DFT results

With MS0, we obtain for the (100) surface of La2Ir2Ni (Immm) (4.3 Å film) a work function of 2.56 eV.
Calculations on the (010) TiSn2 surface (Fddd) with r²SCAN yield a work function of 4.02 eV.
Calculations on the (20-21) Pd2Sn3 surface (P63/mmc) with r²SCAN yield a work function of 4.44 eV.
With MS-PBEl, we obtain for a nanosheet of NbMoSe3Te (Pmn21) (1 monolayer) (remark: doubtful) a work function of 5.41 eV.
With HSE06, we obtain for the (100) surface of In3BiSe (P21/m) (6.5 Å film) a work function of 4.20 eV.
Calculations on the (101) Fe2Pd3Au surface (P4/mmm) (outermost layer FePd, subsurface PdAu) with r²SCAN yield a work function of 4.51 eV.
Calculations on the (110) Ag2CdSnTe4 surface (I-42m) (outermost layer Ag2Te2, subsurface CdSnTe2) with r2SCAN+rVV10 yield a work function of 5.55 eV.
With r²SCAN, we obtain for the (110) alpha-Sn surface (outermost layer half a plane of Sn, subsurface Sn) a work function of 3.77 eV. Experimentally, Sn (phase not stated) has a work function of 4.42 eV (relatively uncertain value, contact potential difference).